formula	symmetry	theory	remark	result
monoclinic digallium triselenide	-	PET-MAD-S 1.6 (machine-learned potential)	-	volume of the unit cell (20 atoms) 504.1 Å³
orthorhombic RbCu2VS4	Ama2, #40	BEEF-vdW	-	volume of the unit cell (32 atoms) 778.9 Å³
tetragonal Li5Mg2Ge	P4/mmm, #123	HSE06	-	volume of the unit cell 139.9 Å³; number of formula units Z 1; volume per atom 17.49 Å³
TaTiZnGa	I-4m2	rev-vdW-DF2	-	volume of the unit cell 125.6 Å³; number of atoms in the cell 8; volume per atom 15.70 Å³
tetragonal K4Cd2CS2	P4/mmm, #123	r²SCAN	-	volume of the unit cell 243.0 Å³; number of formula units Z 1; volume per atom 27.00 Å³
cubic LiPbH3	Pm-3m, #221	LAK	-	volume of the unit cell 56.59 Å³; number of formula units Z 1; volume per atom 11.32 Å³
orthorhombic La6InPb3	Pmm2, #25	r²SCAN	doubtful: it relaxed to a cell whose proportions differ from the given one's by over 8%	volume of the unit cell (Z = 1) 344.6 Å³; volume per atom 34.46 Å³
tetragonal MgSb2	I4122, #98	optB86b-vdW	-	volume of the unit cell 368.5 Å³; number of formula units Z 4; volume per atom 30.71 Å³
tetragonal NaGaGeO4	I-4, #82	r2SCAN+rVV10	-	volume of the unit cell (Z = 2) 195.0 Å³; volume per atom 13.93 Å³
SnZrO3	P4mm	RPBE	-	volume of the unit cell (Z = 1) 78.04 Å³
monoclinic YAlPAs	Cc, #9	TM	-	volume of the unit cell 346.0 Å³; number of atoms in the cell 16
SrGeF6	Fm-3m	r2SCAN+rVV10+SOC	-	volume of the unit cell (Z = 4) 589.2 Å³
simple cubic arsenic	-	SCAN	-	volume of the unit cell 19.61 Å³; number of atoms in the cell 1; volume per atom 19.61 Å³
Mn2SiO4	Pnma	B3LYP	-	volume of the unit cell 332.6 Å³; number of atoms in the cell 28
orthorhombic Mn4CoNi3	Fmm2, #42	SevenNet-l3i5 (machine-learned potential)	-	volume of the unit cell (32 atoms) 354.4 Å³
tetragonal CsKPb2Cl6	P4/mmm, #123	PBEsol	-	volume of the unit cell 351.8 Å³; number of formula units Z 1